Calculated properties

When ScYN2 in Pmm2, #25 is calculated with r²SCAN, the unit-cell volume is 156.7 Å³, the number of atoms in the cell is 12 and the volume per atom is 13.06 Å³.
We ran r²SCAN on LiCuHgPbTe4 in I-4, #82 and found that its unit-cell volume is 519.9 Å³ and its number of formula units Z is 2.
When Ta2Co3Al in P4/mmm, #123 is calculated with r²SCAN, the unit-cell volume (6 atoms) is 78.03 Å³.
We ran r²SCAN on SiSn in Pm-3m, #221 and found that its unit-cell volume is 42.29 Å³, its number of formula units Z is 1 and its volume per atom is 21.14 Å³.
When In2Al2BiAs3 in P3m1, #156 is calculated with optB86b-vdW, the unit-cell volume is 223.3 Å³ and the number of atoms in the cell is 8.
We ran SevenNet-l3i5 (machine-learned potential) on NbP in I41md, #109 and found that its unit-cell volume is 129.0 Å³ and its number of formula units Z is 4.
We ran PBEsol on PbZn7O8 in P3m1, #156 and found that its unit-cell volume (Z = 1) is 203.3 Å³.
We ran HSE06 on Pb2GeSSe2 in I4mm and found that its unit-cell volume is 330.2 Å³, its number of formula units Z is 2 and its volume per atom is 27.52 Å³.
We ran PET-OMat-S (machine-learned potential) on Hf2MnO3 in P-62c, #190 and found that its unit-cell volume is 149.0 Å³ and its number of atoms in the cell is 12.
When K2LiMgCl5 in Cmc21 is calculated with r²SCAN+rVV10, the unit-cell volume is 869.8 Å³ and the number of formula units Z is 4.
When ordered PbGe0.5Sn0.5 in P3m1, #156 is calculated with vdW-DF3-opt1, the unit-cell volume is 280.1 Å³, the number of atoms in the cell is 8 and the volume per atom is 35.02 Å³.
We ran PBEsol on Nb2TaVSn4Sb4 in I4mm, #107 and found that its unit-cell volume is 504.5 Å³, its number of formula units Z is 2 and its volume per atom is 21.02 Å³.
When Rb3YCl6 in R-3, #148 is calculated with HISS, the unit-cell volume (hexagonal axes, Z = 3) is 1073 Å³.
We ran r²SCAN+rVV10 on Cs2ThSe3 in C2/m, #12 and found that its unit-cell volume is 898.3 Å³ and its number of atoms in the cell is 24.
When CeNi3B2 in P6/mmm, #191 is calculated with r²SCAN, the unit-cell volume is 68.16 Å³, the number of formula units Z is 1 and the volume per atom is 11.36 Å³.
We ran PBE+D3(BJ) on wurtzite InN in P63mc and found that its unit-cell volume (4 atoms) is 63.13 Å³ and its volume per atom is 15.78 Å³.
When Y(OH)2Cl in P21/m, #11 is calculated with r²SCAN+rVV10, the unit-cell volume is 139.7 Å³ and the number of formula units Z is 2.
We ran LDA on zincblende CdS in F-43m, #216 and found that its unit-cell volume is 189.2 Å³ and its number of atoms in the cell is 8.
When TlCl2Br in Cm is calculated with PET-OMat-S+D3(BJ) (machine-learned potential), the unit-cell volume is 481.9 Å³ and the number of formula units Z is 4.
When NbFe3Ga2 in P-3m1, #164 is calculated with r²SCAN (remark: doubtful), the unit-cell volume (12 atoms) is 163.0 Å³.
When Fe3Co in Cmmm is calculated with EAM (force field), the unit-cell volume (Z = 2) is 92.38 Å³.
When V6AuSb in Pm-3 is calculated with r²SCAN, the unit-cell volume is 121.2 Å³, the number of formula units Z is 1 and the volume per atom is 15.15 Å³.
When ScAuGe in F-43m, #216 is calculated with LDA, the unit-cell volume is 232.7 Å³ and the number of atoms in the cell is 12.
When CdThBr6 in R3, #146 is calculated with r²SCAN+D4, the unit-cell volume (hexagonal axes, 24 atoms) is 834.7 Å³.
We ran PBE on Sr2ZrTiO6 in P4/mmm, #123 and found that its unit-cell volume is 133.6 Å³ and its number of atoms in the cell is 10.
We ran optB86b-vdW on Sc2CCl2 in R-3m, #166 and found that its unit-cell volume (hexagonal axes) is 268.5 Å³ and its number of formula units Z is 3.
We ran PBEsol on LiH2N in Cm and found that its unit-cell volume is 59.67 Å³ and its number of atoms in the cell is 8.
We ran r²SCANh on ZnAlON in I41md and found that its unit-cell volume (Z = 4) is 145.6 Å³.
We ran r²SCAN+rVV10 on K5AgP2 in P63/mmc, #194 and found that its unit-cell volume (16 atoms) is 512.6 Å³ and its volume per atom is 32.04 Å³.
When SrSc2O4 in C2/m, #12 is calculated with vdW-DF-C09, the unit-cell volume is 388.9 Å³ and the number of formula units Z is 4.
We ran GFN1-xTB (tight binding) on InAlPAs in P3m1, #156 and found that its unit-cell volume is 94.38 Å³ and its number of formula units Z is 1.
We ran r²SCAN on CaLa3Pt3 in R-3, #148 and found that its unit-cell volume (hexagonal axes) is 1201 Å³ and its number of atoms in the cell is 42.